Simulation summary

RuBi4I2 (I4/m, No. 87) by r²SCAN+rVV10 => VB1–VB2 splitting at the VBM 0.64 eV, minimum energy separation to the next conduction band for states near the CBM 0.00 eV, closest approach in energy of the top valence band to the next lower band around the VBM 0.16 eV
CdGa2I2Br6 (P-3, No. 147) by DFT-r2SCAN => VB1–VB2 splitting at the VBM 0.95 eV, minimum energy separation to the next conduction band for states near the CBM 1.11 eV, closest approach in energy of the top valence band to the next lower band around the VBM 0.54 eV, average intralayer effective mass of electrons at the r²SCAN level 0.39 m₀
Ag2SeO4 (P31m) by DFT-r2SCAN => VB1–VB2 splitting at the VBM 0.00 eV, minimum energy separation to the next conduction band for states near the CBM 3.91 eV, closest approach in energy of the top valence band to the next lower band around the VBM 0.00 eV, avg. in-plane mh* from r2SCAN 0.96 m₀
KCuMnSe2 (I-4m2, No. 119) by r²SCAN+rVV10 => VB1–VB2 splitting at the VBM 0.31 eV, minimum energy separation to the next conduction band for states near the CBM 0.25 eV, closest approach in energy of the top valence band to the next lower band around the VBM 0.17 eV
Li2CaTa2O7 (I4/mmm, No. 139) by DFT-r2SCAN => VB1–VB2 splitting at the VBM 0.12 eV, minimum energy separation to the next conduction band for states near the CBM 0.12 eV, closest approach in energy of the top valence band to the next lower band around the VBM 0.00 eV